{"compound": "tetragonal Ce2USe4", "space_group": "I-42d, no. 122", "method": "r²SCAN+rVV10", "total magnetic moment [μB/formula unit]": 5.99}